formula; space group; method; ρ_calc [g/cm3]; formation energy with respect to competing phases [meV per atom]; atomisation energy per atom [eV per atom]
orthorhombic MgZrSe3; Fddd; r²SCAN+rVV10; 4.86; 43; 4.67